DFT results

formula & space group & experiment & functional & remark & result \\
\hline
Fe2HfSb & P63/mmc & - & DFT-r2SCAN & - & E_hull 193 meV per atom; E_coh 4.68 eV per atom; N(EF) 0.55 per eV per atom; Sommerfeld constant without mass enhancement 5.20 mJ/(mol K²); theoretical density 10.48 g/cc; formation energy with SOC -0.118 eV per atom \\
V₇Pt & I4/mmm & - & DFT-r2SCAN & - & E_hull 14 meV per atom; E_coh 5.07 eV per atom; N(EF) 0.65 per eV per atom; Sommerfeld constant without mass enhancement 12.16 mJ/(mol K²); theoretical density 8.59 g/cc; formation energy with SOC -0.276 eV per atom \\
Pd₅Ni₄ & Immm & - & PBEsol+DMFT & - & γ 141.21 mJ/(mol K²) \\
MnRu3Ir2 & P2/m & - & PBEsol+DMFT & - & γ 30.090 mJ/(mol K²) \\
Li₂CaIn & Fm3̄m & - & DFT-r2SCAN & - & E_hull 0.0 meV per atom; E_coh 2.26 eV per atom; N(EF) 0.65 per eV per atom; Sommerfeld constant without mass enhancement 6.16 mJ/(mol K²); theoretical density 3.18 g/cc \\
BiSb2 & P-3m1 & BiSb2 (R-3m): density 7.864 g/cm³ (282.85 K, specific gravity of Bi-Sb alloy) & r²SCAN+rVV10 & - & E_coh 2.71 eV per atom; N(EF) 0.09 per eV per atom; Sommerfeld constant without mass enhancement 0.63 mJ/(mol K²); theoretical density 7.74 g/cc; formation energy with SOC 0.021 eV per atom \\
La₃CSe₂ & C2/c & - & r²SCAN+rVV10 & - & E_hull 34 meV per atom; E_coh 5.89 eV per atom; N(EF) 0.34 per eV per atom; Sommerfeld constant without mass enhancement 4.86 mJ/(mol K²); theoretical density 6.25 g/cc \\
YNiAl2 & Cmmm & - & DFT-r2SCAN & - & E_hull 77 meV per atom; E_coh 4.59 eV per atom; N(EF) 0.60 per eV per atom; Sommerfeld constant without mass enhancement 5.64 mJ/(mol K²); theoretical density 4.55 g/cc \\
Cu₃Sn intermetallic & - & - & DFT-r2SCAN & - & volume change vs. the unreacted elements -9.40 %; formation energy (E_form) -0.76 kJ/mol; E(compound) − E(competing phases) 9.24 kJ/mol \\
Y₅Te₅Se₂ & C2/m & - & r²SCAN+rVV10 & - & E_hull 33 meV per atom; E_coh 5.10 eV per atom; N(EF) 0.16 per eV per atom; Sommerfeld constant without mass enhancement 4.6 mJ/(mol K²); theoretical density 5.74 g/cc; formation energy with SOC -1.791 eV per atom \\
Al₀.₅Si₀.₅O₁.₂₉N₀.₃ glass & - & - & r²SCAN+rVV10 & a learned potential made the glass & phonon entropy at 300 K 1.54 k_B per atom; zero point energy EZP 99.5 meV per atom \\
Sr2CoRuO6 & C2/m & - & r²SCAN+U & - & constant-volume heat capacity at 50 K 35 J/(mol K); constant-volume heat capacity at 100 K 94 J/(mol K); constant-volume heat capacity at 200 K 167 J/(mol K); constant-volume heat capacity at 298 K 202 J/(mol K); constant-volume heat capacity at 600 K 235 J/(mol K); constant-volume heat capacity at 1000 K 244 J/(mol K) \\
B2 SrCd & - & - & PET-OMAD-S (machine-learned potential) & - & average linear thermal expansion coefficient at 300 K 22.89 ppm/K; Gruneisen gamma at 300 K 1.480; constant-pressure heat capacity at 300 K 50.72 J/(mol K); entropy at 298.15 K 101.10 J/(mol K) \\
Hf₆Nb₂WIn₃ & Cmmm & - & PBEsol+DMFT & - & γ 19.45 mJ/(mol K²) \\
Np2Tc3Ge4 & P21/c & - & DFT-r2SCAN & - & E_hull 0.0 meV per atom; E_coh 5.27 eV per atom; N(EF) 0.57 per eV per atom; Sommerfeld constant without mass enhancement 12.06 mJ/(mol K²); theoretical density 10.91 g/cc; formation energy with SOC -0.475 eV per atom \\
platinum(II,IV) oxide (Pt3O4) & Pm3̄n & - & DFT-r2SCAN & - & phonon entropy at 50 K 12.6 J/(mol K); phonon entropy at 100 K 46.2 J/(mol K); phonon entropy at 200 K 106.4 J/(mol K); phonon entropy at 298 K 154.0 J/(mol K); phonon entropy at 600 K 256.9 J/(mol K); phonon entropy at 1000 K 340.9 J/(mol K) \\
zircon-type neodymium vanadate (NdVO4) & - & - & DFT-r2SCAN & - & phonon entropy at 50 K 8.4 J/(mol K); phonon entropy at 100 K 31.8 J/(mol K); phonon entropy at 200 K 82.2 J/(mol K); phonon entropy at 298 K 123.0 J/(mol K); phonon entropy at 600 K 210.6 J/(mol K); phonon entropy at 1000 K 282.6 J/(mol K) \\
TiTa₂W₅ & I4/mmm & - & DFT-r2SCAN & - & E_hull 54 meV per atom; E_coh 7.60 eV per atom; N(EF) 0.84 per eV per atom; Sommerfeld constant without mass enhancement 15.76 mJ/(mol K²); theoretical density 16.92 g/cc; formation energy with SOC -0.045 eV per atom \\
Sc3CuZn3Si2 & P-62m & - & DFT-r2SCAN & - & E_hull 0.0 meV per atom; E_coh 3.93 eV per atom; N(EF) 0.23 per eV per atom; Sommerfeld constant without mass enhancement 4.95 mJ/(mol K²); theoretical density 5.15 g/cc \\
Y₃PdAl₃Ge₂ & P6̄2m & - & DFT-r2SCAN & - & E_hull 0.0 meV per atom; E_coh 4.78 eV per atom; N(EF) 0.37 per eV per atom; Sommerfeld constant without mass enhancement 7.83 mJ/(mol K²); theoretical density 5.57 g/cc \\
TiRhIr & P63/mmc & - & DFT-r2SCAN & - & E_hull 48 meV per atom; E_coh 6.53 eV per atom; N(EF) 0.49 per eV per atom; Sommerfeld constant without mass enhancement 3.45 mJ/(mol K²); theoretical density 13.26 g/cc; formation energy with SOC -0.776 eV per atom \\
AcCdPO & P4/nmm & - & r²SCAN, harmonic, at constant volume & - & molar heat capacity at constant volume at 298 K (harmonic, r²SCAN) 90.8 J/(mol K) \\
BaAu4 & C2/m & - & DFT-r2SCAN & - & E_hull 43 meV per atom; E_coh 3.65 eV per atom; N(EF) 0.25 per eV per atom; Sommerfeld constant without mass enhancement 2.95 mJ/(mol K²); theoretical density 12.52 g/cc; formation energy with SOC -0.497 eV per atom \\
Nb₂MoIr & P4/mmm & - & DFT-r2SCAN & - & E_hull 67 meV per atom; E_coh 6.73 eV per atom; N(EF) 0.74 per eV per atom; Sommerfeld constant without mass enhancement 6.96 mJ/(mol K²); theoretical density 11.98 g/cc; formation energy with SOC -0.326 eV per atom \\